IrSrH7 in No. 19
functional: r2SCAN+rVV10
enthalpy of formation: -0.45 eV atom⁻¹

Lu2CdS4 in Fd-3m
functional: r2SCAN meta-GGA
crystal density: 5.80 g/cm3
ΔE vs. competing phases: -23 meV atom⁻¹
atomisation energy per atom: 4.99 eV atom⁻¹
measured: density 5.91 g/cm³ (spinel, X-ray density)

ordered Mg0.5Zn0.5O in No. 123, under biaxial strain of +0.8% in the (110) plane
functional: PET-MAD-S 1.6 (machine-learned potential)
directionally averaged lattice thermal conductivity κL at 300 K: 15.38 W/(m K)
in-plane (⊥ c) lattice thermal conductivity at 300 K: 16.85 W/(m K)
c-axis lattice thermal conductivity at 300 K: 12.44 W/(m K)
average lattice thermal conductivity of the isotopically pure crystal at 300 K: 15.75 W/(m K)

BaAlSi in P-6m2, (10-12) surface
functional: r2SCAN+rVV10
E_surf: 0.99 J/m2

WC-type NbN in P-6m2
functional: DFT (PBEsol)
remark: doubtful
bulk resistivity at room temperature: 30.4 μΩ cm
measured: NbN (fcc, Fm-3m): resistivity 78 μΩ cm

Ni2MgP2 in No. 139
functional: r2SCAN meta-GGA
line resistivity at 8 nm linewidth and 300 K (square cross-section, r2SCAN): 21.0 μΩ cm

SrZnOTe in R3m
functional: DFT-LDA
crystal density: 5.62 g/cm3

PtY2Te2 in No. 166
functional: r2SCAN+rVV10
average volume per atom: 31.0 Å^3/atom

CaLiAs in No. 187, temperature: 300, grain: 50
functional: Boltzmann equation in PET-MAD, on a structure that the potential relaxed and DFT didn't
mean lattice thermal conductivity κL at 300 K (BTE, machine learning potential): 3.12 W/(m K)
BTE-calculated κ_latt in the direction of easiest heat flow at 300 K (ML interatomic potential): 3.76 W/(m K)
lowest directional lattice thermal conductivity at 300 K from the Boltzmann transport equation with a machine-learning interatomic potential: 2.80 W/(m K)
κL,max/κL,min at 300 K (MLIP, BTE): 1.34
mean phonon thermal conductivity κph at 300 K for isotopically pure material (Boltzmann transport, machine-learned force field): 3.16 W/(m K)
average phonon broadening relative to mode frequency at 300 K from the BTE with a machine-learning force field: 2.5 %

TlBiTe2 in R-3m
functional: WC
calculated E_gap: 0.17 eV

GeAs in No. 10
functional: optB86b-vdW
crystal density: 4.85 g/cm3
ΔE vs. competing phases: 29 meV atom⁻¹
measured: GeAs (tetragonal high-pressure phase (distorted NaCl), quenched, I4mm): density 6.1 g/cm³ (X-ray density)

GaGe2Sb in No. 160
functional: PBEsol, Reuss's bound at 300 K
Reuss lower bound on the bulk modulus at T = 300 K from GGA-PBEsol: 55.3 GPa

2H-SnS2, -1.5% biaxial (0001) strain at constant perpendicular cell length
functional: PBE+D3(BJ)
direction-averaged hole mass mh (harmonic mean): 0.782 m_0

ordered Sc0.5Ga0.5N in No. 160
functional: DFT (PBEsol)
enthalpy of formation: -1.09 eV atom⁻¹

Rh3TiTe6 in P-31c
functional: DFT (PBEsol)
enthalpy of formation: -0.51 eV atom⁻¹

Zr5Pb3As in P63/mcm
functional: r2SCAN meta-GGA
average volume per atom: 22.2 Å^3/atom